DFT results

[r²SCAN] Pr₂O₂S [P-3m1]: bulk modulus = 112 GPa
[r²SCAN] VWPd6 [P-6m2]: bulk modulus = 210 GPa